When Sc4Zr5C8 (space group P-1) is calculated with r2SCAN meta-GGA, the unit cell volume (17 atoms) is 238.0 Å³ and the volume per atom is 14.00 Å³.

We ran r2SCAN meta-GGA on YNbO4 (space group F-43m) and found that its unit cell volume is 770.9 Å³ and its number of atoms in the cell is 24.

When CuAl3P2Se2 (space group P-4m2) is calculated with r²SCAN+rVV10, the conventional cell volume is 166.8 Å³, the number of atoms in the cell is 8 and the volume per atom is 20.85 Å³.

We ran r2SCAN meta-GGA on BeH2S2 (space group Fdd2) and found that its volume of the unit cell is 567.2 Å³ and its number of atoms in the cell is 40.

We ran PET-MAD-S 1.6 (machine-learned potential) on C3GeSi6 (space group R3m) and found that its unit-cell volume (hexagonal axes) is 418.0 Å³ and its number of atoms in the cell is 30.

When NbWRuCo5 (space group Pmm2) is calculated with SG4, the volume of the unit cell (Z = 1) is 94.88 Å³ and the volume per atom is 11.86 Å³.

When Y3AlTe6 (space group R-3) is calculated with MACE-MPA-0 (machine-learned potential), the cell volume (hexagonal axes) is 997.7 Å³ and the number of atoms in the cell is 30.

When Cs2La2S3 (space group R-3m) is calculated with rev-vdW-DF2, the unit cell volume (hexagonal axes) is 756.4 Å³ and the number of formula units Z is 3.

We ran r2SCAN meta-GGA on TiZrCN (space group R3m) and found that its unit cell volume (hexagonal axes) is 134.8 Å³ and its number of atoms in the cell is 12.

We ran HSE06 hybrid DFT on SiSn (space group I-4) and found that its volume of the conventional unit cell is 534.2 Å³ and its number of atoms in the cell is 20.

We ran DFT-LDA on BaPbTe2 (space group R3m) and found that its unit cell volume (hexagonal axes, 12 atoms) is 437.4 Å³.

We ran PET-MAD-S 1.6 (machine-learned potential) on CsRbGeBr3Cl (space group I4mm) and found that its cell volume (Z = 2) is 520.6 Å³.

When brown phase BaNd2CuO5 is calculated with r2SCAN meta-GGA, the volume of the unit cell (Z = 2) is 262.8 Å³.

We ran r2SCAN meta-GGA on Sc2Zr5GeS14 (space group P-1) and found that its cell volume (Z = 1) is 518.8 Å³ and its volume per atom is 23.58 Å³.

We ran HSE06 hybrid DFT on CuGaAlO2(PO4) (space group Cc) and found that its volume of the unit cell is 736.8 Å³ and its number of atoms in the cell is 40.

When BaLa2ZnTe5 (space group I4/mcm) is calculated with HSE06 hybrid DFT, the volume of the conventional unit cell (36 atoms) is 1200 Å³.